Calculations on Ba1 Br6 Sc1 Tl1 (space group P321) with r²SCAN+rVV10 yield a cell volume V (Z = 3) of 850.8 Å³.

Calculations on orthorhombic SiP with rev-vdW-DF2 yield a cell volume V of 985.9 Å³, a number of formula units Z of 24 and a volume per atom of 20.54 Å³.

With optB88-vdW, we obtain for As2 Tc1 (space group Pnnm) a cell volume V (6 atoms) of 107.2 Å³ and a volume per atom of 17.87 Å³.

With r²SCAN+U+rVV10, we obtain for CsAgMoBr6 (space group C2) a cell volume V of 662.8 Å³ and a number of atoms in the cell of 18.

With r²SCAN+rVV10, we obtain for Au1 C2 N3 (space group Cmcm) a cell volume V of 323.9 Å³, a number of atoms in the cell of 24 and a volume per atom of 13.49 Å³.

Calculations on Al1 N6 Y5 (space group P-6m2) with DFT (PBEsol) yield a cell volume V (Z = 1) of 189.9 Å³ and a volume per atom of 15.82 Å³.

With rev-vdW-DF2, we obtain for LiZnN (space group P42/mmc) a cell volume V (6 atoms) of 59.64 Å³.

Calculations on As1 Se2 Sn4 Te1 (space group P2/m) with r²SCAN+rVV10 yield a cell volume V (8 atoms) of 215.4 Å³.

With r²SCAN+U, we obtain for CoMnO3(OH) (space group Pc) a cell volume V of 111.2 Å³ and a number of formula units Z of 2.

Calculations on La2PdZnAs2O2 (space group P-4m2) with HSE06 hybrid DFT yield a cell volume V (8 atoms) of 150.4 Å³.

Calculations on Cs1 F1 Ge1 O3 Pb1 (space group P-6m2) with r2SCAN meta-GGA yield a cell volume V (Z = 1) of 148.1 Å³ and a volume per atom of 21.16 Å³.

Calculations on Al1 Mo1 Ni1 (space group Imma) with PET-OMat-S (machine-learned potential) yield a cell volume V (12 atoms) of 158.0 Å³ and a volume per atom of 13.17 Å³.

With PET-OMAD-S+D3(BJ) (machine-learned potential), we obtain for Ga1 In5 S3 Se3 (space group P3m1) a cell volume V of 301.8 Å³ and a number of atoms in the cell of 12.

Calculations on Cl6 K2 Mn1 (space group Fm-3m) with r2SCAN meta-GGA yield a cell volume V (Z = 4) of 911.5 Å³ and a volume per atom of 25.32 Å³.

Calculations on BaPtGaPbGe (space group Aem2) with r2SCAN meta-GGA yield a cell volume V (Z = 4) of 487.8 Å³.

With SevenNet-l3i5 (machine-learned potential), we obtain for Cu2 Li1 (space group P6/mmm) a cell volume V of 38.39 Å³ and a number of atoms in the cell of 3.

Calculations on Br4 I2 Rb2 Ti1 (space group C2/m) with HSE06 hybrid DFT yield a cell volume V (18 atoms) of 679.7 Å³ and a volume per atom of 37.76 Å³.

Calculations on Be2 Ga1 Li1 Se4 (space group I-42m) with r²SCAN+rVV10 yield a cell volume V of 313.4 Å³ and a number of formula units Z of 2.

With r²SCAN+D3(BJ), we obtain for Al5 Ga2 In1 Se5 Te3 (space group Pm) a cell volume V of 444.0 Å³, a number of formula units Z of 1 and a volume per atom of 27.75 Å³.

Calculations on C2 Nb2 Ta1 (space group P4/mbm) with r2SCAN meta-GGA yield a cell volume V of 121.3 Å³ and a number of formula units Z of 2.

With r²SCAN+rVV10, we obtain for Al1 O5 W1 (space group P21/c) a cell volume V of 633.9 Å³, a number of formula units Z of 8 and a volume per atom of 11.32 Å³.

With r2SCAN meta-GGA, we obtain for Cr2 Na2 O7 (space group P-1) a cell volume V of 305.1 Å³ and a number of formula units Z of 2.

Calculations on La2 Na1 Sc3 (space group P-3m1) with r2SCAN meta-GGA yield a cell volume V of 183.0 Å³ and a number of formula units Z of 1.

Calculations on Mo2 S1 Se3 (space group P3m1) with GFN1-xTB (tight binding) (remark: doubtful: it relaxed to a cell whose proportions differ from the given one's by over 8%) yield a cell volume V of 117.7 Å³ and a number of formula units Z of 1.

Calculations on Ce1 Si1 (space group Pnma) with DFT (PBE) yield a cell volume V of 186.9 Å³ and a number of atoms in the cell of 8.

With SevenNet-l3i5 (machine-learned potential), we obtain for O4 Sr1 Y1 (space group C2/m) a cell volume V (Z = 4) of 367.8 Å³.

Calculations on orthorhombic CaTiO3 with SevenNet-l3i5 (machine-learned potential) yield a cell volume V (Z = 4) of 229.1 Å³ and a volume per atom of 11.45 Å³.

Calculations on F1 Ho4 Na5 O16 Si4 (space group I-4) with r2SCAN meta-GGA yield a cell volume V of 710.4 Å³, a number of formula units Z of 2 and a volume per atom of 11.84 Å³.

With DFT-LDA, we obtain for Bi2 Sn2 Ti1 Zr1 (space group P4mm) a cell volume V of 136.7 Å³, a number of atoms in the cell of 6 and a volume per atom of 22.79 Å³.

With r2SCAN meta-GGA, we obtain for Ba3SiO5 (space group I4/mcm) a cell volume V of 600.5 Å³, a number of atoms in the cell of 36 and a volume per atom of 16.68 Å³.

Calculations on Cu6 In1 Ni1 (space group P-6m2) with DFT (PBEsol) yield a cell volume V of 98.78 Å³ and a number of formula units Z of 1.

With r2SCAN meta-GGA, we obtain for As2 La1 Sc1 Te2 (space group Pmn21) a cell volume V (12 atoms) of 308.7 Å³.